Task: estimate the DFT-HSE06 result for GaThTe3 (R-3).
Answer: calculated least direct gap 1.54 eV and calculated band gap with spin-orbit coupling 1.45 eV

Task: estimate the DFT-r2SCAN result for Li8ReO6 (R-3).
Answer: calculated least direct gap 1.94 eV and calculated band gap with spin-orbit coupling 1.75 eV

Task: estimate the DFT-HSE06 result for Ba(NO2)2·H2O (P6_5).
Answer: calculated least direct gap 4.36 eV and calculated band gap with spin-orbit coupling 4.35 eV

Q: What does r2SCAN+U give for Cs2AgPuCl6 (Fm-3m)?
A: The calculated least direct gap is 2.00 eV and the calculated band gap with spin-orbit coupling is 1.74 eV.

Task: estimate the DFT-r2SCAN result for NpAmO5 (C2/c).
Answer: calculated least direct gap 0.43 eV and calculated band gap with spin-orbit coupling 0.12 eV

Task: estimate the DFT-r2SCAN result for celsian-type BaAl2Ge2O8.
Answer: calculated least direct gap 4.76 eV

Task: estimate the DFT-HSE06 result for Cs2PdHg2H4 (I4/mmm).
Answer: calculated least direct gap 0.86 eV, calculated band gap with spin-orbit coupling 0.68 eV and calculated least direct gap with spin-orbit coupling 0.74 eV

Q: What does DFT-HSE06 give for C10H12CdO8 (C2/c)?
A: The calculated least direct gap is 4.56 eV and the calculated band gap with spin-orbit coupling is 4.56 eV.

Task: estimate the DFT-HSE06 result for CaGa2N2 (R-3m).
Answer: calculated least direct gap 2.35 eV

Task: estimate the DFT-HSE06 result for Cs2LiTiCl6 (Immm).
Answer: calculated least direct gap 2.56 eV

Q: What does DFT-HSE06 give for Ag5VS4Cl2 (Amm2)?
A: The calculated least direct gap is 1.25 eV and the calculated band gap with spin-orbit coupling is 1.24 eV.

Task: estimate the DFT-HSE06 result for Rb2ZnF6 (Fm-3m).
Answer: calculated least direct gap 2.17 eV